1. Au(110)/FeSi2(110) stack: r2SCAN+rVV10 with HSE06 band edges (remark: this method failed a lab check: a barrier's change between two metals on one substrate) electron Schottky barrier 1.26 eV, hole Schottky barrier 0.366 eV